Calculated properties

Task: estimate the r2SCAN+rVV10 result for trigonal Bi6RhBa2 in P-3m1, trigonal.
Answer: width of the hyperbolic frequency range 0.00 eV and absorptive part ε_2 of the interband dielectric function averaged from 800 to 2500 nm 43

Q: What does DFT (r2SCAN) give for orthorhombic IrNbTa6 in Cmmm, orthorhombic?
A: The C_abs/V of a small sphere in water (400–700 nm) is 13 μm²/μm³ and the C_abs/V of a small sphere in water (700–1350 nm) is 3.7 μm²/μm³.

Task: estimate the DFT (r2SCAN) result for the hydrogen interstitial adjacent to a tin substitutional in diamond-cubic germanium in Fd-3m, cubic.
Answer: (+/−) CTL above the VBM 0.24 eV

Q: What does DFT (LDA) give for monoclinic C8H6Se2 in P21/c, monoclinic (at p = 2 GPa)?
A: The volume is 10.1 A^3/atom.

Q: What does r2SCAN with HSE06 band edges give for fluorine at the oxygen position in corundum-type Ta2Mg4O9 (6f position, fractional coordinates 0.29, 0, 0.25)?
A: The unpaired-spin count for q = +1 is 0.00, the unpaired-spin count for q = 0 is 1 and the unpaired-spin count for q = -1 is 0.00.

Task: estimate the hybrid DFT (HSE06) result for tetragonal Y4CON2 in I4/mmm, tetragonal.
Answer: computed bandgap 0.00 eV

Q: What does hybrid DFT (HSE06) give for orthorhombic Sn2Ge3C(100) surface in Imm2, orthorhombic (7.8 Å thick layer)?
A: The CBM depth below vacuum is 4.07 eV.

Q: What does DFT (r2SCAN) give for trigonal Rh3ZrY2 in P-3m1, trigonal?
A: The DOS(E_F) is 0.58 per eV per atom.

Q: What does hybrid DFT (HSE06) give for the (001) surface of CaPdF4 in I4/mcm (ending in half a plane of Pd over 2 F, from the bulk band edges)?
A: The CBM depth below vacuum is 4.72 eV.

Task: estimate the r2SCAN with HSE06 band edges result for Ba3Rh on amorphous Al2O3 (remark: a learned potential made the glass; doubtful).
Answer: Schottky barrier to the valence band 5.152 eV

Task: estimate the DFT (r2SCAN) result for rhombohedral HgIrAc2 in R-3m, rhombohedral.
Answer: ρλ product along the least favorable axis 18.6 ×10⁻¹⁶ Ω m²

Task: estimate the HSE06+SOC result for valence-band holes in rhombohedral Cd4HgSe5 in R3m, rhombohedral.
Answer: thermopower at 300 K for a doping level of 1e+18 cm⁻³ 429 μV K⁻¹, thermopower at 300 K for a doping level of 1e+19 cm⁻³ 237 μV K⁻¹, thermopower at 300 K for a doping level of 1e+20 cm⁻³ 93 μV K⁻¹ and thermopower at 300 K for a doping level of 1e+21 cm⁻³ 37 μV K⁻¹

Q: What does DFT (r2SCAN) give for orthorhombic NiCo3Ru in Imm2, orthorhombic (remark: doubtful: it includes the strain energy of another functional's geometry)?
A: The ΔE_f is 0.14 eV/atom.

Task: estimate the DFT-PBEsol result for K2NiF4-type NiLa2O4 (remark: not the ground state).
Answer: computed bandgap 0.00 eV
In experiments on it, the band gap is 4.0 eV (K2NiF4 type).

Task: estimate the DFT (r2SCAN) result for orthorhombic Cu4HoBa2O8 in Cmmm, orthorhombic.
Answer: K_0 119 GPa

Q: What does r2SCAN+rVV10 give for triclinic C8H7NdO9 in P-1, triclinic (remark: 4f levels left out)?
A: The computed bandgap is 4.77 eV.